Task: estimate the HSE06 + spin-orbit coupling result for Si0.65625Ge0.34375/Si0.78125Ge0.15625Sn0.0625 on Si0.5Ge0.5(001).
Answer: barrier height for electrons going from the first layer to the second layer -0.022 eV, barrier height for holes going from the first layer to the second layer 0.021 eV, theoretical band gap of the first layer 0.916 eV and theoretical band gap of the second layer 0.915 eV